First-principles data

Q: What does r2SCAN meta-GGA give for In1 Pd9 Sc2 (space group P4/mmm)?
A: The energy above hull is 3 meV/atom, the cohesive energy is 4.69 eV/atom, the states at Fermi level is 0.59 per eV per atom, the unenhanced Sommerfeld coefficient is 16.6 mJ/(mol K²) and the density is 10.18 g/cm³.

Task: estimate the r2SCAN+rVV10 result for La2 Sb1 Te1 (space group R-3m).
Answer: energy above hull 0.0 meV/atom, cohesive energy 5.16 eV/atom, states at Fermi level 0.45 per eV per atom, unenhanced Sommerfeld coefficient 4.20 mJ/(mol K²), density 6.38 g/cm³ and formation energy with spin-orbit coupling -1.724 eV/atom

Q: What does r2SCAN meta-GGA give for Ti6GaAs2 (space group P-62m)?
A: The energy above hull is 4 meV/atom, the cohesive energy is 4.85 eV/atom, the states at Fermi level is 0.35 per eV per atom, the unenhanced Sommerfeld coefficient is 7.47 mJ/(mol K²) and the density is 5.79 g/cm³.

Q: What does r2SCAN meta-GGA give for Ti2MnIr (space group P4/mmm)?
A: The energy above hull is 37 meV/atom, the cohesive energy is 5.58 eV/atom, the states at Fermi level is 0.20 per eV per atom, the unenhanced Sommerfeld coefficient is 1.88 mJ/(mol K²), the density is 10.2 g/cm³ and the formation energy with spin-orbit coupling is -0.646 eV/atom.

Q: What does r2SCAN meta-GGA give for YAg3Pd4O12 (space group Im-3)?
A: The energy above hull is 72 meV/atom, the cohesive energy is 3.96 eV/atom, the states at Fermi level is 0.47 per eV per atom, the unenhanced Sommerfeld coefficient is 22.2 mJ/(mol K²) and the density is 7.56 g/cm³.

Task: estimate the r2SCAN meta-GGA result for Au1 Ba1 Ga1 In2 (space group I4mm).
Answer: energy above hull 0.0 meV/atom, cohesive energy 3.24 eV/atom, states at Fermi level 0.37 per eV per atom, unenhanced Sommerfeld coefficient 4.35 mJ/(mol K²), density 8.15 g/cm³ and formation energy with spin-orbit coupling -0.631 eV/atom

Q: What does r2SCAN meta-GGA give for Ni2 Pt1 Ru1 (space group P4/mmm)?
A: The energy above hull is 105 meV/atom, the cohesive energy is 5.29 eV/atom, the states at Fermi level is 0.77 per eV per atom, the unenhanced Sommerfeld coefficient is 7.32 mJ/(mol K²), the density is 13.76 g/cm³ and the formation energy with spin-orbit coupling is 0.029 eV/atom.

Task: estimate the r2SCAN meta-GGA result for Nb5 Ta2 (space group I4/mmm).
Answer: energy above hull 2 meV/atom, cohesive energy 6.87 eV/atom, states at Fermi level 1.32 per eV per atom, unenhanced Sommerfeld coefficient 21.77 mJ/(mol K²), density 10.88 g/cm³ and formation energy with spin-orbit coupling -0.003 eV/atom

Q: What does r2SCAN meta-GGA give for Ta2Ni9Ga (space group P4/mmm)?
A: The energy above hull is 40 meV/atom, the cohesive energy is 5.35 eV/atom, the states at Fermi level is 0.56 per eV per atom, the unenhanced Sommerfeld coefficient is 15.8 mJ/(mol K²), the density is 11.35 g/cm³ and the formation energy with spin-orbit coupling is -0.307 eV/atom.

Q: What does r2SCAN meta-GGA give for Li2AgGe (space group R-3m)?
A: The energy above hull is 0.0 meV/atom, the cohesive energy is 2.80 eV/atom, the states at Fermi level is 0.14 per eV per atom, the unenhanced Sommerfeld coefficient is 1.32 mJ/(mol K²) and the density is 5.31 g/cm³.

Task: estimate the r2SCAN meta-GGA result for BaZr2S4 (space group Cmcm).
Answer: energy above hull 67 meV/atom, cohesive energy 5.60 eV/atom, states at Fermi level 0.31 per eV per atom, unenhanced Sommerfeld coefficient 5.18 mJ/(mol K²) and density 4.69 g/cm³

Q: What does r2SCAN meta-GGA give for Se2 Sn1 Ta1 (space group C2)?
A: The energy above hull is 101 meV/atom, the cohesive energy is 4.68 eV/atom, the states at Fermi level is 0.35 per eV per atom, the unenhanced Sommerfeld coefficient is 3.28 mJ/(mol K²), the density is 7.92 g/cm³ and the formation energy with spin-orbit coupling is -0.606 eV/atom.

Task: estimate the r2SCAN+U result for La1 O12 Ti4 Zn3 (space group Im-3).
Answer: energy above hull 60 meV/atom, states at Fermi level 0.14 per eV per atom, unenhanced Sommerfeld coefficient 6.6 mJ/(mol K²) and density 5.63 g/cm³

Task: estimate the r2SCAN meta-GGA result for Sc4SiTe3 (space group P2/c).
Answer: energy above hull 5 meV/atom, cohesive energy 4.69 eV/atom, states at Fermi level 0.46 per eV per atom, unenhanced Sommerfeld coefficient 8.72 mJ/(mol K²), density 5.02 g/cm³ and formation energy with spin-orbit coupling -1.230 eV/atom

Task: estimate the r2SCAN meta-GGA result for Ba2 Ge1 Mg4 Si3 (space group P-4m2).
Answer: energy above hull 65 meV/atom, cohesive energy 3.26 eV/atom, states at Fermi level 0.24 per eV per atom, unenhanced Sommerfeld coefficient 5.6 mJ/(mol K²) and density 3.60 g/cm³

Q: What does r2SCAN meta-GGA give for Al4 Au3 Ga1 Y2 (space group P-4m2)?
A: The energy above hull is 3 meV/atom, the cohesive energy is 4.31 eV/atom, the states at Fermi level is 0.34 per eV per atom, the unenhanced Sommerfeld coefficient is 7.9 mJ/(mol K²), the density is 8.15 g/cm³ and the formation energy with spin-orbit coupling is -0.771 eV/atom.